Calculations on AuNbTi₂ in Fm-3m with HISS+SOC yield a cell volume (Z = 4) of 259.8 Å³.
With r2SCAN, we obtain for chalcopyrite ZnGeAs₂ in I-42d a cell volume of 360.5 Å³ and a number of atoms in the cell of 16.
With r²SCAN+rVV10, we obtain for CdAgNa₂Cl₅ in Cmc2₁ a cell volume (Z = 4) of 851.8 Å³ and a volume per atom of 23.66 Å³.
With PBEsol, we obtain for ScLa₃O₆ in R-3 a cell volume (hexagonal axes, Z = 6) of 970.1 Å³ and a volume per atom of 16.17 Å³.
Calculations on Rh₅Fe₂V in Pbam with r2SCAN yield a cell volume of 217.6 Å³, a number of atoms in the cell of 16 and a volume per atom of 13.60 Å³.
With SevenNet-0+D3(BJ) (machine-learned potential), we obtain for HfSSe in P3m1 a cell volume of 67.44 Å³ and a number of atoms in the cell of 3.
With HSE06, we obtain for Ru₂Ni₂LaBaGe₄ in C222 a cell volume of 379.2 Å³, a number of atoms in the cell of 20 and a volume per atom of 18.96 Å³.
Calculations on HgP₄ in P2₁/c with PBEsol yield a cell volume (10 atoms) of 208.3 Å³.